Calculated properties

Formula	Space group	Functional	Result
monoclinic Y$_3$Fe$_4$CmO$_{12}$	Pm, No. 6	r²SCAN+U	hole effective mass along b 4.3 m_0; effective mass of holes at 3° to the a-axis 8.0 m_0; hole effective mass at 3° from the normal to the ab plane 11 m_0
monoclinic F1 K1 Se2 Zr1	P2$_1$/m, No. 11	r²SCAN+rVV10	hole effective mass along b 0.17 m_0; hole band mass in a direction inclined at 2° to [001] 3.4 m_0; hole eff. mass (2° from bc-plane normal) 39 m_0
triclinic Mo2 Ru1 Se4	P-1, No. 2	r²SCAN	hole band mass in a direction inclined at 24° to [001] 0.60 m_0; effective mass of holes at an angle of 30° to [1−11] 1.1 m_0; effective mass of holes at an angle of 12° to [110] 3.4 m_0
tetragonal Br1 N1 Th1	P4/nmm, No. 129	r²SCAN+rVV10	effective hole mass parallel to the ab plane 0.78 m_0